Computed values

Task: estimate the HSE06 result for Pb4SnSe5 (R-3m) (at 1.5 GPa).
Answer: relative change in volume ΔV/V0 -2.732 %